crystal & symmetry & functional & lowest q = 0 optical phonon frequency ν$_{opt}$ (minus sign if imaginary) [cm⁻¹] \\
\hline
Ta$_{2}$CSn & R$\bar{3}$m, No. 166 & MACE-MPA-0 (machine-learned potential) & 64.92 \\